DFT results

compound, space group, method, remark, result
Li₃Tb₂ErSe₆, "C2/m, monoclinic", r2SCAN shifted to the HSE06 gap, 4f levels left out, computed energy difference ΔE (absorption onset minus band gap) 1.15 eV; direct-transition absorption onset at α = 10 × 10⁴ cm⁻¹ 3.55 eV; direct contribution to the absorption coefficient at 589 nm 0.00 per μm; theoretical maximum power conversion efficiency of a 0.5 μm thick solar cell from direct absorption 0.9 %
Bi₂SeS₂, "Immm, orthorhombic", r2SCAN+rVV10 shifted to the HSE06 gap, -, computed energy difference ΔE (absorption onset minus band gap) 0.13 eV; direct-transition absorption onset at α = 10 × 10⁴ cm⁻¹ 1.82 eV; direct contribution to the absorption coefficient at 589 nm 17 per μm; theoretical maximum power conversion efficiency of a 0.5 μm thick solar cell from direct absorption 29.3 %
LaZnInSe₃, "P2₁/m, monoclinic", r2SCAN+rVV10 shifted to the HSE06 gap, -, computed energy difference ΔE (absorption onset minus band gap) 0.25 eV; direct-transition absorption onset at α = 10 × 10⁴ cm⁻¹ 2.88 eV; direct contribution to the absorption coefficient at 589 nm 0.00 per μm; theoretical maximum power conversion efficiency of a 0.5 μm thick solar cell from direct absorption 14.6 %
CsFe₂SnBr₈, "P1, triclinic", r2SCAN+U+rVV10 shifted to the HSE06 gap, -, computed energy difference ΔE (absorption onset minus band gap) 0.03 eV; direct-transition absorption onset at α = 10 × 10⁴ cm⁻¹ 2.25 eV; direct contribution to the absorption coefficient at 589 nm 1.9 per μm; theoretical maximum power conversion efficiency of a 0.5 μm thick solar cell from direct absorption 22.3 %
Tl₆TeO₆, "R3̄, rhombohedral", r2SCAN shifted to the HSE06 gap, -, computed energy difference ΔE (absorption onset minus band gap) 0.14 eV; direct-transition absorption onset at α = 10 × 10⁴ cm⁻¹ 2.97 eV; direct contribution to the absorption coefficient at 589 nm 0.00 per μm; theoretical maximum power conversion efficiency of a 0.5 μm thick solar cell from direct absorption 9.3 %
PtSiP, "Pbca, orthorhombic", r2SCAN shifted to the HSE06 gap, -, computed energy difference ΔE (absorption onset minus band gap) 0.56 eV; direct-transition absorption onset at α = 10 × 10⁴ cm⁻¹ 1.48 eV; direct contribution to the absorption coefficient at 589 nm 34 per μm; theoretical maximum power conversion efficiency of a 0.5 μm thick solar cell from direct absorption 12.9 %
C₁₉H₁₃N, "C2/c, monoclinic", r2SCAN+rVV10 shifted to the HSE06 gap, -, computed energy difference ΔE (absorption onset minus band gap) 0.04 eV; direct-transition absorption onset at α = 10 × 10⁴ cm⁻¹ 2.71 eV; direct contribution to the absorption coefficient at 589 nm 0.00 per μm; theoretical maximum power conversion efficiency of a 0.5 μm thick solar cell from direct absorption 9.5 %
Cu₂CoMn₃(PO₄)₆, "P1, triclinic", r2SCAN+U shifted to the HSE06 gap, -, computed energy difference ΔE (absorption onset minus band gap) 0.06 eV; direct-transition absorption onset at α = 10 × 10⁴ cm⁻¹ 2.42 eV; direct contribution to the absorption coefficient at 589 nm 0.00 per μm; theoretical maximum power conversion efficiency of a 0.5 μm thick solar cell from direct absorption 17.6 %
Y₃PO₃, "C2/m, monoclinic", r2SCAN shifted to the HSE06 gap, -, computed energy difference ΔE (absorption onset minus band gap) 0.24 eV; direct-transition absorption onset at α = 10 × 10⁴ cm⁻¹ 2.57 eV; direct contribution to the absorption coefficient at 589 nm 0.00 per μm; theoretical maximum power conversion efficiency of a 0.5 μm thick solar cell from direct absorption 14.1 %
CsPt(SO₄)₂, "P1̄, triclinic", r2SCAN shifted to the HSE06 gap, -, computed energy difference ΔE (absorption onset minus band gap) 0.09 eV; theoretical maximum power conversion efficiency of a 0.5 μm thick solar cell from direct absorption 24.8 %
C14H10Br2Cu2N4, P21/c, r2SCAN+rVV10 shifted to the HSE06 gap, -, computed energy difference ΔE (absorption onset minus band gap) 0.17 eV; direct-transition absorption onset at α = 10 × 10⁴ cm⁻¹ 2.00 eV; direct contribution to the absorption coefficient at 589 nm 19 per μm; theoretical maximum power conversion efficiency of a 0.5 μm thick solar cell from direct absorption 22.2 %
CsNaPtBi₂, "Cmcm, orthorhombic", r2SCAN shifted to the HSE06 gap + spin-orbit coupling, -, computed energy difference ΔE (absorption onset minus band gap) 0.20 eV; direct-transition absorption onset at α = 10 × 10⁴ cm⁻¹ 1.20 eV; direct contribution to the absorption coefficient at 589 nm 49 per μm; theoretical maximum power conversion efficiency of a 0.5 μm thick solar cell from direct absorption 22.2 %
Ba₆Fe₈S₁₅, "I4/m, tetragonal", r2SCAN shifted to the HSE06 gap, -, computed energy difference ΔE (absorption onset minus band gap) 0.04 eV; direct-transition absorption onset at α = 10 × 10⁴ cm⁻¹ 1.47 eV; theoretical maximum power conversion efficiency of a 0.5 μm thick solar cell from direct absorption 28.9 %
KTlGeO₄, "P2₁/m, monoclinic", r2SCAN shifted to the HSE06 gap, -, computed energy difference ΔE (absorption onset minus band gap) 0.05 eV; direct-transition absorption onset at α = 10 × 10⁴ cm⁻¹ 3.85 eV; direct contribution to the absorption coefficient at 589 nm 0.00 per μm; theoretical maximum power conversion efficiency of a 0.5 μm thick solar cell from direct absorption 8.3 %
K3AgPb2O6, C2/m, r2SCAN shifted to the HSE06 gap, -, computed energy difference ΔE (absorption onset minus band gap) 0.49 eV; direct-transition absorption onset at α = 10 × 10⁴ cm⁻¹ 3.45 eV; direct contribution to the absorption coefficient at 589 nm 1.4 per μm; theoretical maximum power conversion efficiency of a 0.5 μm thick solar cell from direct absorption 18.1 %
Na₃Y₂ScTe₆, "C2/m, monoclinic", r2SCAN shifted to the HSE06 gap + spin-orbit coupling, -, computed energy difference ΔE (absorption onset minus band gap) 0.74 eV; direct-transition absorption onset at α = 10 × 10⁴ cm⁻¹ 2.53 eV; direct contribution to the absorption coefficient at 589 nm 0.68 per μm; theoretical maximum power conversion efficiency of a 0.5 μm thick solar cell from direct absorption 11.7 %
Cu₄SnP₁₀, "R3m, rhombohedral", r2SCAN shifted to the HSE06 gap, -, computed energy difference ΔE (absorption onset minus band gap) 0.65 eV; direct-transition absorption onset at α = 10 × 10⁴ cm⁻¹ 1.91 eV; direct contribution to the absorption coefficient at 589 nm 19 per μm; theoretical maximum power conversion efficiency of a 0.5 μm thick solar cell from direct absorption 15.9 %
FeAuBr₃Cl, "P1, triclinic", r2SCAN+U+rVV10 shifted to the HSE06 gap, -, computed energy difference ΔE (absorption onset minus band gap) 0.07 eV; direct-transition absorption onset at α = 10 × 10⁴ cm⁻¹ 2.33 eV; direct contribution to the absorption coefficient at 589 nm 1.7 per μm; theoretical maximum power conversion efficiency of a 0.5 μm thick solar cell from direct absorption 19.8 %
SrCuScS3, Cmcm, r2SCAN shifted to the HSE06 gap, -, computed energy difference ΔE (absorption onset minus band gap) 0.66 eV; direct-transition absorption onset at α = 10 × 10⁴ cm⁻¹ 3.26 eV; direct contribution to the absorption coefficient at 589 nm 0.00 per μm; theoretical maximum power conversion efficiency of a 0.5 μm thick solar cell from direct absorption 11.3 %
Ba₄Re₂O₉(BO₃), "Cm, monoclinic", r2SCAN shifted to the HSE06 gap, -, computed energy difference ΔE (absorption onset minus band gap) 0.08 eV; direct-transition absorption onset at α = 10 × 10⁴ cm⁻¹ 2.59 eV; direct contribution to the absorption coefficient at 589 nm 1.2 per μm; theoretical maximum power conversion efficiency of a 0.5 μm thick solar cell from direct absorption 16.0 %
KBrCl, "C2/m, monoclinic", r2SCAN+rVV10 shifted to the HSE06 gap, -, computed energy difference ΔE (absorption onset minus band gap) 0.14 eV; direct-transition absorption onset at α = 10 × 10⁴ cm⁻¹ 3.80 eV; direct contribution to the absorption coefficient at 589 nm 0.00 per μm
ordered Cs₁.₅Rb₀.₅AgP, "Pm, monoclinic", r2SCAN+rVV10 shifted to the HSE06 gap, -, computed energy difference ΔE (absorption onset minus band gap) 0.25 eV; direct-transition absorption onset at α = 10 × 10⁴ cm⁻¹ 2.33 eV; direct contribution to the absorption coefficient at 589 nm 1.9 per μm; theoretical maximum power conversion efficiency of a 0.5 μm thick solar cell from direct absorption 23.1 %
UIBr6, C2/m, r2SCAN+rVV10 shifted to the HSE06 gap, -, computed energy difference ΔE (absorption onset minus band gap) 0.27 eV; direct-transition absorption onset at α = 10 × 10⁴ cm⁻¹ 3.09 eV; direct contribution to the absorption coefficient at 589 nm 0.00 per μm; theoretical maximum power conversion efficiency of a 0.5 μm thick solar cell from direct absorption 12.0 %
Ni2Mn3Ti(PO4)6, P1, r2SCAN+U shifted to the HSE06 gap, -, computed energy difference ΔE (absorption onset minus band gap) 0.22 eV; direct-transition absorption onset at α = 10 × 10⁴ cm⁻¹ 2.44 eV; direct contribution to the absorption coefficient at 589 nm 0.00 per μm; theoretical maximum power conversion efficiency of a 0.5 μm thick solar cell from direct absorption 13.5 %